Calculated properties

HSE06 gives antifluorite potassium telluride a cell volume V (12 atoms) of 550.1 Å³. HSE06 predicts that Na2In2SiS6 (space group Cc) has a cell volume V of 1128 Å³ and a number of atoms in the cell of 44. PBE gives LiAlSe2 (space group P3m1) a cell volume V (Z = 1) of 100.4 Å³. PET-OMat-S (machine-learned potential) gives cobalt platinum nitride (Co$_{3}$PtN) (space group Pm-3m, no. 221) a cell volume V of 54.91 Å³ and a number of atoms in the cell of 5. MACE-MPA-0 (machine-learned potential) predicts that the W-Ni compound WNi$_{2}$ (space group P6/mmm, no. 191) has a cell volume V (Z = 1) of 37.10 Å³. r2SCAN predicts that Gd2PtGe2 (space group C2/m) has a cell volume V of 426.4 Å³, a number of atoms in the cell of 20 and a volume per atom of 21.32 Å³. PET-OMat-S (machine-learned potential) predicts that CuAsTe (space group Pnma, no. 62) has a cell volume V (12 atoms) of 304.2 Å³. r2SCAN gives Li2HgSiS3Se (space group Cm) a cell volume V (Z = 2) of 342.1 Å³.